Simulation summary

LDA predicts that Zn2MgO3 (P3m1) has a volume of the unit cell (12 atoms) of 138.5 Å³.
r²SCAN gives Au3Ni5Co2Fe2 (Cm) a volume of the unit cell (Z = 2) of 304.2 Å³.
MACE-MPA-0 (machine-learned potential) gives AlCo2Si2 (P-3m1) a volume of the unit cell (Z = 1) of 62.06 Å³.
r²SCAN+rVV10 gives FeLuBr (P-3m1) a volume of the unit cell of 134.3 Å³ and a number of formula units Z of 2.
r²SCAN predicts that SnFe6Sb3 (P63/m) has a volume of the unit cell of 358.2 Å³, a number of atoms in the cell of 20 and a volume per atom of 17.91 Å³.
r²SCAN gives RuSi2O6 (P21) a volume of the unit cell (72 atoms) of 907.2 Å³ and a volume per atom of 12.60 Å³.
r²SCAN+D3(BJ) gives YZnPTe (R-3m) a volume of the unit cell (hexagonal axes) of 599.3 Å³, a number of atoms in the cell of 24 and a volume per atom of 24.97 Å³.
PBE gives PdMgLiH6 (F-43m) a volume of the unit cell of 286.2 Å³ and a number of atoms in the cell of 36.
r²SCAN gives Zr2O (P312) a volume of the unit cell (Z = 6) of 288.5 Å³.
rev-vdW-DF2 gives Sn3Ta2Te10 (P-3m1) a volume of the unit cell (15 atoms) of 454.5 Å³.
PBE gives CoSb3 (Im-3) a volume of the unit cell of 756.3 Å³ and a number of formula units Z of 8.
r²SCAN gives Y2S2Se (Immm) a volume of the unit cell (Z = 2) of 276.3 Å³.
PBEsol predicts that Sr2ZrSnO6 (P4/m) has a volume of the unit cell (10 atoms) of 135.5 Å³.
PBE gives Ba2Cs2Cl3I3 (Pmmm) a volume of the unit cell of 534.5 Å³ and a number of formula units Z of 1.
PBEsol predicts that PdSiSe (Pca21) has a volume of the unit cell (12 atoms) of 208.6 Å³ and a volume per atom of 17.38 Å³.
r²SCAN gives Cu15Si4-type Li15Ge4 a volume of the unit cell (76 atoms) of 1217 Å³.